DFT results

With PBEsol, we obtain for FeZnSSe [Cm] a net magnetic moment of 0.00 μB/formula unit. With r²SCAN, we obtain for PtMnPb$_2$O$_6$ [R$\bar{3}$] (remark: another spin order may be lower) a net magnetic moment of 3.02 μB/formula unit. Calculations on In$_4$Te$_2$S [Pnnm] with r²SCAN+rVV10 yield a net magnetic moment of 0.00 μB/formula unit. Calculations on EuMgPd [Pnma] with PBE yield a net magnetic moment of 7.03 μB/formula unit. Calculations on K$_2$MnCrF$_7$ [Imma] with r²SCAN (remark: another spin order may be lower) yield a net magnetic moment of 8.00 μB/formula unit. With r²SCAN, we obtain for Fe$_3$Ni$_5$Si [P4/mmm] a net magnetic moment of 10.55 μB/formula unit. With r²SCAN+rVV10, we obtain for HgBiAs [Pmn2$_1$] a net magnetic moment of 0.00 μB/formula unit. With r²SCAN, we obtain for W$_9$ZnC$_8$ [P$\bar{6}$m2] a net magnetic moment of 0.00 μB/formula unit. With r²SCAN, we obtain for Sr$_3$HgTa$_2$O$_9$ [P$\bar{3}$m1] a net magnetic moment of 0.00 μB/formula unit. Calculations on BaSn$_2$ [P$\bar{3}$m1] with r²SCAN yield a net magnetic moment of 0.00 μB/formula unit. With r²SCAN, we obtain for LaScSe$_3$ [Pnma] a net magnetic moment of 0.00 μB/formula unit. Calculations on LiSnI$_3$ [Imm2] with r²SCAN+rVV10 yield a net magnetic moment of 0.00 μB/formula unit. Calculations on CoScVS$_4$ [P4$_1$22] with r²SCAN+rVV10 yield a net magnetic moment of 1.00 μB/formula unit. With HSE06, we obtain for delafossite cuprous aluminate [R$\bar{3}$m] a net magnetic moment of 0.00 μB/formula unit. Calculations on K$_2$Hf$_3$Se$_6$ [P$\bar{3}$1m] with r²SCAN yield a net magnetic moment of 0.00 μB/formula unit. Calculations on Mn$_2$B$_2$H [I4$_1$/amd] with r²SCAN (remark: the magnetic order is undecided) yield a net magnetic moment of 0.00 μB/formula unit. Calculations on Li$_2$Mn$_3$(BO$_3$)$_3$ [P1] with r²SCAN+U yield a net magnetic moment of 0.00 μB/formula unit. With r²SCAN+rVV10, we obtain for Mg$_2$HgZn$_2$Se$_5$ [C2] a net magnetic moment of 0.00 μB/formula unit. Calculations on Mn$_2$PS$_6$ [P$\bar{3}$1m] with r²SCAN+rVV10 yield a net magnetic moment of 0.00 μB/formula unit. Calculations on CoGeO3 [R32] with LDA (remark: another spin order may be lower) yield a net magnetic moment of 3.0 μB/formula unit. Calculations on CuZnO$_2$ [P$\bar{4}$m2] with HSE06 yield a net magnetic moment of 1.0 μB/formula unit. With r²SCAN, we obtain for Mo$_3$Si$_2$N$_6$ [P$\bar{3}$m1] a net magnetic moment of 0.00 μB/formula unit. With r²SCAN, we obtain for BaZnAsH [P4/nmm] a net magnetic moment of 0.00 μB/formula unit. Calculations on TiNb3SSe7 [Pm] with HSE12s (remark: another spin order may be lower) yield a net magnetic moment of 3.00 μB/formula unit.